First-principles data

Calculations on triclinic C6H15AgF6N3P in P-1 with DFT-r2SCAN yield a r2SCAN band gap before spin-orbit correction of 4.10 eV.